PBEsol+DMFT run on orthorhombic LaCoAgSi₂ [F222, No. 22] finished: coefficient of the T-linear term in the electronic heat capacity = 22.400 mJ/(mol K²)
r2SCAN run on tetragonal Sc₂MoFe₅B₂ [P4/mbm, No. 127] finished: E_above_hull = 206 meV/atom, energy of cohesion = 5.07 eV/atom, total DOS at the Fermi energy = 0.75 per eV per atom, γ_band = 17.6 mJ/(mol K²), ρ = 6.58 g cm⁻³
r2SCAN run on tetragonal La₂Pt₄AuP₃ [P4̄m2, No. 115] finished: E_above_hull = 178 meV/atom, energy of cohesion = 5.38 eV/atom, total DOS at the Fermi energy = 0.50 per eV per atom, γ_band = 11.7 mJ/(mol K²), ρ = 11.91 g cm⁻³, SOC-corrected formation energy = -0.948 eV/atom
PBEsol+DMFT run on YTi2Al4 [I4/mmm], (100) surface, 3.4 Å film finished: coefficient of the T-linear term in the electronic heat capacity = 25.424 mJ/(mol K²)
r2SCAN run on tetragonal CaMn₄Al₈ [I4/mmm, No. 139] finished: vibrational contribution to the entropy at 50 K = 12 J/(mol K), vibrational contribution to the entropy at 100 K = 72 J/(mol K), vibrational contribution to the entropy at 200 K = 214 J/(mol K), vibrational contribution to the entropy at 298 K = 325 J/(mol K), vibrational contribution to the entropy at 600 K = 538 J/(mol K), vibrational contribution to the entropy at 1000 K = 701 J/(mol K)
r2SCAN run on HfCuZnSn [Pmmm] finished: E_above_hull = 54 meV/atom, energy of cohesion = 3.95 eV/atom, total DOS at the Fermi energy = 0.30 per eV per atom, γ_band = 2.80 mJ/(mol K²), ρ = 10.3 g cm⁻³, SOC-corrected formation energy = -0.202 eV/atom
r2SCAN run on cubic ordered Hf₀.₂₅Zr₀.₇₅C [Pm3̄m, No. 221] finished: vibrational contribution to the entropy at 50 K = 1.2 J/(mol K), vibrational contribution to the entropy at 100 K = 7.2 J/(mol K), vibrational contribution to the entropy at 200 K = 22.0 J/(mol K), vibrational contribution to the entropy at 298 K = 35.2 J/(mol K), vibrational contribution to the entropy at 600 K = 65.0 J/(mol K), vibrational contribution to the entropy at 1000 K = 89.2 J/(mol K)
r2SCAN run on orthorhombic SrLaAgSi₃ [Fmmm, No. 69] finished: E_above_hull = 39 meV/atom, energy of cohesion = 4.36 eV/atom, total DOS at the Fermi energy = 0.46 per eV per atom, γ_band = 6.54 mJ/(mol K²), ρ = 4.99 g cm⁻³
r2SCAN run on rhombohedral Ca₂AgN [R3m, No. 160] finished: E_above_hull = 53 meV/atom, energy of cohesion = 3.61 eV/atom, total DOS at the Fermi energy = 0.09 per eV per atom, γ_band = 0.84 mJ/(mol K²), ρ = 4.09 g cm⁻³
r2SCAN run on ThRu2GeSi [I4mm] finished: E_above_hull = 0.0 meV/atom, energy of cohesion = 6.29 eV/atom, total DOS at the Fermi energy = 0.45 per eV per atom, γ_band = 5.25 mJ/(mol K²), ρ = 10.02 g cm⁻³, SOC-corrected formation energy = -0.876 eV/atom
r2SCAN run on tetragonal Au₂ZrSn [I4/mmm, No. 139] finished: E_above_hull = 97 meV/atom, energy of cohesion = 4.36 eV/atom, total DOS at the Fermi energy = 0.41 per eV per atom, γ_band = 3.88 mJ/(mol K²), ρ = 12.67 g cm⁻³, SOC-corrected formation energy = -0.416 eV/atom
r2SCAN run on trigonal Cs₃KPb₂F₉ [P3̄m1, No. 164] finished: E_above_hull = 24 meV/atom, energy of cohesion = 3.80 eV/atom, total DOS at the Fermi energy = 0.19 per eV per atom, γ_band = 6.8 mJ/(mol K²), ρ = 5.18 g cm⁻³, SOC-corrected formation energy = -2.663 eV/atom
r2SCAN run on cubic Ca₆In₂ON [Fm3̄m, No. 225] finished: E_above_hull = 26 meV/atom, energy of cohesion = 3.68 eV/atom, total DOS at the Fermi energy = 0.61 per eV per atom, γ_band = 14.3 mJ/(mol K²), ρ = 3.54 g cm⁻³
PBEsol+DMFT run on MgHgMo2N4 [P-3m1] finished: coefficient of the T-linear term in the electronic heat capacity = 7.648 mJ/(mol K²)
r2SCAN run on tetragonal NiPt₂Au [P4/mmm, No. 123] finished: E_above_hull = 39 meV/atom, energy of cohesion = 4.91 eV/atom, total DOS at the Fermi energy = 0.61 per eV per atom, γ_band = 5.80 mJ/(mol K²), ρ = 18.16 g cm⁻³, SOC-corrected formation energy = -0.045 eV/atom
r2SCAN run on Sc4Ir5Al [P4/mmm] finished: E_above_hull = 23 meV/atom, energy of cohesion = 6.62 eV/atom, total DOS at the Fermi energy = 0.16 per eV per atom, γ_band = 3.8 mJ/(mol K²), ρ = 12.18 g cm⁻³, SOC-corrected formation energy = -1.068 eV/atom